We ran r2SCAN+U+rVV10 on Mn2PtBr8 [C2/m] and found that its Curie Weiss temperature is -16 K.
When antiperovskite Ni₃ZnC (+1.6% biaxial strain in the (001) plane) is calculated with PBEsol, the density of states within about 0.2 eV of the Fermi level is 0.947 states/eV per atom, the energy relative to the unstrained cell is 6.961 meV/atom and the mean in-plane stress, positive in tension is 6.553 GPa.